crystal	space group	theory	Vzz(Eu) [×10²¹ V/m²]	Eu quadrupolar asymmetry parameter ηQ	magnitude of CQ(Eu) [MHz]	highest nuclear quadrupole resonance frequency of europium [MHz]
EuB₂S₄	P2₁/c	r2SCAN meta-GGA	-6.63	0.34	145	42.5